- Co5Al4Sn [P4/mmm, tetragonal]: PBEsol unit cell volume 119.4 Å³, number of atoms in the cell 10, volume per atom 11.94 Å³
- Ni2AsBi [P-6m2, hexagonal]: PET-OMat-S (machine-learned potential) unit cell volume 68.30 Å³, number of atoms in the cell 4, volume per atom 17.08 Å³
- LiCuO [Cmme, orthorhombic]: PBEsol unit cell volume (Z = 4) 146.4 Å³
- Rb3MgH5 [I4/mcm, tetragonal]: r²SCAN unit cell volume (36 atoms) 765.0 Å³, volume per atom 21.25 Å³
- Sc5MgAg4 [P4/mmm]: r²SCAN unit cell volume (10 atoms) 205.8 Å³
- TiRu2GeO8 [Immm, orthorhombic]: PBEsol (remark: doubtful) unit cell volume 249.0 Å³, number of atoms in the cell 24
- B2 TiPd: optB88-vdW unit cell volume (2 atoms) 31.79 Å³
- KLi2AuO2 [I4mm, tetragonal]: MACE-MPA-0 (machine-learned potential) unit cell volume (12 atoms) 177.6 Å³
- Ti2ZrSnO8 [I-4, tetragonal]: PET-OMAD-S+D3(BJ) (machine-learned potential) unit cell volume (24 atoms) 249.8 Å³
- wurtzite ZnSe [P63mc]: SOGGA11 unit cell volume 96.38 Å³, number of atoms in the cell 4, volume per atom 24.09 Å³
- BaTaSe3 [P6_3/mmc, hexagonal]: PBE unit cell volume (Z = 2) 268.1 Å³
- Ta7Nb5Cr4 [P-43m, cubic]: r²SCAN unit cell volume 260.7 Å³, number of formula units Z 1
- Sr2FeI6 [Fm-3m]: LDA unit cell volume 1136 Å³, number of atoms in the cell 36
- MgMoIr2 [P4/mmm, tetragonal]: r²SCAN unit cell volume 59.56 Å³, number of formula units Z 1
- L12 Ni3Sn: TPSS unit cell volume (4 atoms) 50.22 Å³
- Ni3Cu2Al3 [P-1, triclinic]: r²SCAN unit cell volume (16 atoms) 189.1 Å³
- YTaN2O [Fmmm, orthorhombic]: r²SCAN unit cell volume 491.5 Å³, number of formula units Z 8
- CaLa2Ni2 [Cmmm]: r²SCAN unit cell volume 266.9 Å³, number of atoms in the cell 10
- La6P5Se [C2/m, monoclinic]: r2SCAN+rVV10 unit cell volume 664.8 Å³, number of formula units Z 2
- TaN [P63/mmc]: PET-OMat-S (machine-learned potential) unit cell volume (Z = 2) 43.66 Å³
- Au4Al3 [R-3m, rhombohedral]: r²SCAN unit cell volume (hexagonal axes, Z = 3) 361.4 Å³
- CsNbO3 [Amm2]: MACE-MPA-0+D3(BJ) (machine-learned potential) unit cell volume (Z = 2) 188.9 Å³
- zinc telluride (ZnTe) [I4/m, tetragonal]: r²SCAN unit cell volume (Z = 8) 543.2 Å³
- Ta2NiIrPt2Zn2 [C222, orthorhombic]: HSE06 unit cell volume 234.2 Å³, number of atoms in the cell 16